| crystal | space group | case | functional | remark | result |
|---|---|---|---|---|---|
| BaRhSiO6 | P312 | - | DFT-HSE06 | - | min. optical phonon freq. at Γ (imag. as negative) 91.17 1/cm |
| Nb3Cr3C | Fd-3m | at 600 K | DFT-r2SCAN | - | 50% thermal conductivity accumulation frequency 82 1/cm; 90% thermal conductivity accumulation frequency 172 1/cm |
| Ta2RhAu | P4mm | - | DFT-r2SCAN | - | average net Bader charge per Ta atom 0.91 e; average net Bader charge per Rh atom -0.85 e; average net Bader charge per Au atom -0.98 e |
| BaNpHfO6 | P-31c | - | r²SCAN+U | - | first-neighbor distance r(Np–O) 2.07 Å; first-neighbor distance r(Hf–O) 2.09 Å; first-neighbor distance r(Ba–O) 2.73 Å |
| Co2Pd2AsP | P4mm | - | DFT-r2SCAN | - | a-axis plasma energy 2.6 eV; ωp (E ∥ c) 2.5 eV |
| Ti3TaIn2C2 | P3m1 | - | DFT-r2SCAN | - | first-neighbor distance r(Ti–C) 2.12 Å; first-neighbor distance r(Ta–C) 2.19 Å; first-neighbor distance r(Ti–In) 3.00 Å |
| NaZnSiO3(OH) | P212121 | - | r²SCAN shifted to the HSE06 gap | - | E_onset (direct absorption, α = 1/μm) 5.88 eV; calculated onset energy in excess of the band gap Eg 0.50 eV; E_onset (direct absorption, α = 10/μm) 6.72 eV; absorption coefficient at 589 nm from direct transitions 0.00 per μm; theoretical maximum power conversion efficiency of a 0.5 μm thick solar cell from direct absorption 0.0 % |
| Cr2MnSi | Immm | - | DFT-r2SCAN | - | resistivity–mean free path product along the worst axis 39.5 ×10⁻¹⁶ Ω m² |
| ScNiRhGe3 | I4/mmm | - | DFT-r2SCAN | - | partial DOS of Sc 3d states at EF per eV and Sc atom 0.79; partial DOS of Ni 3d states at EF per eV and Ni atom 0.26; partial DOS of Rh 4d states at EF per eV and Rh atom 0.33; partial DOS of Ge 4s states at EF per eV and Ge atom 0.036; partial DOS of Ge 4p states at EF per eV and Ge atom 0.21 |
| Ba3Sr3AgIn2 | P-62m | - | DFT-r2SCAN | - | magnitude of e²qQ/h at the In site 290 MHz; highest pure quadrupole resonance frequency of indium 48.3 MHz |
| BiAlBr6 | P-1 | mobile electrons | HSE06 with spin–orbit coupling | - | peak relaxation-time-normalized power factor at 300 K 6.7 ×10¹⁰ W/(m K² s); peak relaxation-time-normalized power factor at 600 K 8.5 ×10¹⁰ W/(m K² s); peak relaxation-time-normalized power factor at 900 K 7.4 ×10¹⁰ W/(m K² s) |
| Cu2CdGeTeS3 | Cm | electrons | r²SCAN with spin–orbit coupling | The undoped crystal's own electrons and holes change the coefficient by 10 μV/K or more up to 10¹⁸ per cm³ at 600 K and up to 10¹⁹ at 900 K, and the second set's often at heavier doping and lower temperature too. Those values hang on the gap, and on giving electrons and holes the same relaxation time. r2SCAN usually makes a gap too narrow. HSE06 gives these bands a gap of 1.17 eV | Seebeck coefficient S at T = 300 K and doping concentration 1e+18 cm⁻³ -229 μV/K; Seebeck coefficient S at T = 300 K and doping concentration 1e+19 cm⁻³ -84 μV/K; Seebeck coefficient S at T = 300 K and doping concentration 1e+20 cm⁻³ -48 μV/K |
| Y3CBi | Cmmm | - | DFT-r2SCAN | - | n(Y 4d) per atom summed over filled states 2.0; n(C 2p) per atom summed over filled states 3.3; centre of gravity of the occupied C 2p states with respect to the Fermi energy -2.52 eV; n(Bi 6s) per atom summed over filled states 1.6; centre of gravity of the occupied Bi 6s states with respect to the Fermi energy -11.56 eV; n(Bi 6p) per atom summed over filled states 3.8 |
| SrAu2F8 | I422 | - | DFT-HSE06 | - | calculated band gap 4.38 eV |
| HfTi3Ga4Sb4 | I4mm | - | DFT-HSE06 | - | E_f -0.35 eV/atom |
| Fe3Pt2Ni | P4/mmm | (101) surface, 10.3 Å film | PET-OMat-S (machine-learned potential) | - | surface energy 2.29 J/m² |
| D024 TiPt3 | P63/mmc | Ir-on-Pt substitution (Ir_Pt) (site 2 of 2), 1 out of 24 | optB88-vdW | - | electronic DOS in a window of about ±0.4 eV centered on the Fermi energy 0.522 states/eV per atom |
| NaLa(SeO3)2 | P21/c | - | DFT-r2SCAN | - | shear elastic modulus 28.9 GPa; Young's modulus 73.7 GPa; Poisson ratio (ν) 0.28; density ρ 4.69 g/cm³; incompressibility K 54.2 GPa; universal anisotropy index A^U 0.30 |
| BaAu6Al4 | P1 | - | DFT-r2SCAN | - | partial DOS of Ba 5d states at EF per eV and Ba atom 0.36; partial DOS of Au 5d states at EF per eV and Au atom 0.058; partial DOS of Al 3p states at EF per eV and Al atom 0.33 |
| ScZr2NbC4 | P2/m | - | DFT-r2SCAN | - | shear elastic modulus 173 GPa; Young's modulus 416 GPa; Poisson ratio (ν) 0.20; density ρ 6.17 g/cm³; incompressibility K 233 GPa; universal anisotropy index A^U 0.02 |
| BaRhBiSb | Cmcm | - | r²SCAN+rVV10 | - | first-neighbor distance r(Rh–Sb) 2.66 Å; first-neighbor distance r(Rh–Bi) 2.70 Å; first-neighbor distance r(Ba–Sb) 3.59 Å |
| Ag2InS3 | Cc | - | DFT-r2SCAN | - | partial DOS of Ag 4d states at EF per eV and Ag atom 0.48; partial DOS of In 5s states at EF per eV and In atom 0.008; partial DOS of In 5p states at EF per eV and In atom 0.037; partial DOS of S 3p states at EF per eV and S atom 0.76 |
| Sn3AsTe2 | C2/c | - | r²SCAN+rVV10 | - | partial DOS of Sn 5s states at EF per eV and Sn atom 0.20; partial DOS of Sn 5p states at EF per eV and Sn atom 0.20; partial DOS of As 4s states at EF per eV and As atom 0.038; partial DOS of As 4p states at EF per eV and As atom 0.55; partial DOS of Te 5s states at EF per eV and Te atom 0.019; partial DOS of Te 5p states at EF per eV and Te atom 0.45 |
| Cr3Co2SiC (111) surface | Fd-3m | - | DFT-PBEsol | - | surface energy 2.84 J/m² |